First-principles data

- chalcopyrite AgInS2, +4.5% shear deformation between [100] and [001]: DFT-PBEsol energy relative to the unstrained structure 3.488 meV per atom, τ 1.047 GPa
- LaGaN2 in P3_121, uniaxial strain ε = -2.4% along [0001]: MACE-MPA-0 (machine-learned potential) energy relative to the unstrained structure 3.725 meV per atom, uniaxial normal stress (compression negative) -3.232 GPa
- Pb3Sn3S4Se2 in P3m1, uniaxial strain ε = -1% along [0001]: DFT-PBEsol energy relative to the unstrained structure 0.401 meV per atom, uniaxial normal stress (compression negative) -0.498 GPa
- SrCaY2Au4Zn4 in C2/m, (001)-plane biaxial strain: +2.4%: DFT-HSE06 energy relative to the unstrained structure 7.429 meV per atom, mean in-plane stress (negative in compression) 2.138 GPa
- LiSr2AgO4 in P4/mmm, uniaxial [001] strain of +3%, laterally clamped: DFT-PBEsol energy relative to the unstrained structure 5.636 meV per atom, uniaxial normal stress (compression negative) 4.660 GPa
- CsKCd2SPo2 in Cm, (001)-plane biaxial strain: +1.2%: DFT-r2SCAN energy relative to the unstrained structure 1.040 meV per atom, mean in-plane stress (negative in compression) 0.375 GPa
- CoNi5 in C2/m, (001)-plane biaxial strain: +1%: PET-OMat-S (machine-learned potential) energy relative to the unstrained structure 2.735 meV per atom, mean in-plane stress (negative in compression) 3.968 GPa
- NaIrTe2 in P6_3/mmc, (0001)-plane biaxial strain: +1.5%: MS1 energy relative to the unstrained structure 4.544 meV per atom, mean in-plane stress (negative in compression) 1.959 GPa
- ordered GeTe0.5Se0.5 in P4/mmm, uniaxial strain ε = -0.5% along [110]: rev-vdW-DF2 energy relative to the unstrained structure 0.363 meV per atom, uniaxial normal stress (compression negative) -0.850 GPa
- In4BiSb3 in P-43m, uniaxial strain ε = +1.6% along [001]: DFT-PBEsol energy relative to the unstrained structure 0.827 meV per atom, uniaxial normal stress (compression negative) 0.510 GPa
- Rb2KTlI4 in P2/m, uniaxial strain ε = -1.2% along [100]: rev-vdW-DF2 energy relative to the unstrained structure 0.197 meV per atom, uniaxial normal stress (compression negative) -0.110 GPa
- Ti5Mo4 in P-3m1, (10-10)-plane biaxial strain: -2.4%: PET-OMat-S (machine-learned potential) energy relative to the unstrained structure 8.053 meV per atom, mean in-plane stress (negative in compression) -3.753 GPa
- Ga2AlNP2 in I-4m2, uniaxial strain ε = +3% along [001]: DFT-r2SCAN energy relative to the unstrained structure 5.575 meV per atom, uniaxial normal stress (compression negative) 3.555 GPa
- Cd5ZnS2Te4 in Cm, biaxially strained by +3% in the (001) plane, cell otherwise fixed: DFT-r2SCAN (remark: doubtful: two programs disagree under PBEsol) energy relative to the unstrained structure 16.30 meV per atom
- Ag3AsO4 in P-43n, (001)-plane biaxial strain: -2%: PET-MAD-S 1.6 (machine-learned potential) energy relative to the unstrained structure 2.931 meV per atom, mean in-plane stress (negative in compression) -1.677 GPa
- InN, uniaxial strain ε = -1.5% along [1-100]: DFT-PBEsol energy relative to the unstrained structure 1.714 meV per atom, uniaxial normal stress (compression negative) -2.215 GPa
- K2TlPO4 in Imm2, +0.75% biaxial strain in the (001) plane: DFT-r2SCAN energy relative to the unstrained structure 0.249 meV per atom, mean in-plane stress (negative in compression) 0.575 GPa
- SrCaPb in Pnma, +2.4% shear deformation between [010] and [001]: DFT-PBEsol energy relative to the unstrained structure 1.466 meV per atom, τ 0.565 GPa
- Zr2PbP in P6_3/mmc, biaxially strained by -1.5% in the (10-10) plane, cell otherwise fixed: DFT-r2SCAN energy relative to the unstrained structure 7.159 meV per atom, mean in-plane stress (negative in compression) -3.668 GPa
- Ba3SrAu2O in C2/m, uniaxial [010] strain of +1%, laterally clamped: MACE-MPA-0 (machine-learned potential) energy relative to the unstrained structure 0.513 meV per atom, uniaxial normal stress (compression negative) 0.484 GPa
- CeNi2P2 in I4/mmm, (100)-plane biaxial strain: +1.6%: PET-OMat-S (machine-learned potential) energy relative to the unstrained structure 5.166 meV per atom, mean in-plane stress (negative in compression) 3.525 GPa
- Ag2ZnSiS4 in Pmn21, +2% biaxial strain in the (001) plane: PBEsol+D3 energy relative to the unstrained structure 5.671 meV per atom, mean in-plane stress (negative in compression) 2.280 GPa
- InGa4P2As3 in Imm2, -3% biaxial strain in the (001) plane: GFN1-xTB (tight binding) energy relative to the unstrained structure 12.85 meV per atom, mean in-plane stress (negative in compression) -3.014 GPa
- ordered AgBr0.2I0.8 in I4/mmm, biaxially strained by +2% in the (110) plane, cell otherwise fixed: CHGNet 0.3.0+D3(BJ) (machine-learned potential) energy relative to the unstrained structure 4.890 meV per atom, mean in-plane stress (negative in compression) 1.248 GPa
- wurtzite BeS, (11-20)-plane biaxial strain: -0.75%: DFT-PBEsol energy relative to the unstrained structure 1.274 meV per atom, mean in-plane stress (negative in compression) -1.679 GPa
- V3Mo2 in R-3m, uniaxial strain ε = -3% along [11-20]: PET-OMat-S (machine-learned potential) energy relative to the unstrained structure 4.572 meV per atom, uniaxial normal stress (compression negative) -3.711 GPa
- C3Si in Pmma, (001)-plane biaxial strain: +3%: r²SCAN-L energy relative to the unstrained structure 25.35 meV per atom, mean in-plane stress (negative in compression) 16.27 GPa
- 15R-ZnS, biaxially strained by +4.5% in the (0001) plane, cell otherwise fixed: PET-MAD-S 1.6 (machine-learned potential) energy relative to the unstrained structure 40.85 meV per atom, mean in-plane stress (negative in compression) 6.722 GPa
- AlAgF6 in R-3, -3% uniaxial strain along [0001]: AM05 energy relative to the unstrained structure 1.974 meV per atom, uniaxial normal stress (compression negative) -1.699 GPa
- ZnCdSSe in Cm, (001)-plane biaxial strain: -1%: DFT-PBEsol energy relative to the unstrained structure 1.243 meV per atom, mean in-plane stress (negative in compression) -0.855 GPa
- t-HfO2, +3.6% shear deformation between [001] and [110]: DFT (LDA) energy relative to the unstrained structure 1.587 meV per atom, τ 1.357 GPa
- RbCdYBr5Cl in P1, uniaxial strain ε = +2% along [001]: DFT-PBEsol energy relative to the unstrained structure 0.291 meV per atom, uniaxial normal stress (compression negative) 0.129 GPa